formula & symmetry & functional & average linear thermal expansion coefficient at 300 K (machine-learning potential) [ppm/°C] & linear thermal expansivity α averaged over 300–1000 K with a machine-learned force field [ppm/°C] & average Grüneisen parameter at 300 K from a machine-learning potential & thermal pressure coefficient αK_T at 300 K (MLIP) [MPa/K] & linear thermal expansion coefficient along the a axis at 300 K from a machine-learning potential [ppm/°C] & coefficient of thermal expansion in the b direction at 300 K calculated with a machine learning interatomic potential [ppm/°C] \\
\hline
tetragonal La4BiTe3 & #139 & a learned potential, quasi-harmonic to first order, on a structure that the potential relaxed and DFT didn't & 11.1 & 11.3 & 1.68 & 2.03 & 11.3 & 11.3 \\